{"formula": "YCuIn", "sg": "P6₃/mmc, hexagonal", "xc": "r2SCAN", "field gradient Vzz (Y) [×10²¹ V/m²]": -2.30, "field gradient's asymmetry (Y)": 0.00, "field gradient Vzz (Cu) [×10²¹ V/m²]": 4.82, "field gradient's asymmetry (Cu)": 0.00, "quadrupole coupling size (Cu) [MHz]": 25.6, "highest NQR line (Cu) [MHz]": 12.8}